At the r²SCAN level, AlB2-type titanium diboride in P6/mmm, #191 shows a total spin moment of 0.00 μB per formula unit.
At the PBE+U level, FeKO$_{8}$Se$_{2}$ in P321, #150 (remark: another spin order may be lower) shows a total spin moment of 5.00 μB per formula unit.
At the r2SCANh level, N$_{5}$OZr$_{6}$ in C2/m, #12 shows a total spin moment of 0.00 μB per formula unit.
According to r²SCAN, A15 AuTa$_{3}$ (remark: the magnetic order is undecided) has a total spin moment of 0.43 μB per formula unit.